DFT results

At the MS2 level, Ba2Mg2Au2SiGe3 in C2 (remark: doubtful: it includes the strain energy of another functional's geometry) shows a mixing energy relative to BaMgAuSi2 and BaMgAuGe2 in the I-4m2 structure of 3.141 meV atom⁻¹.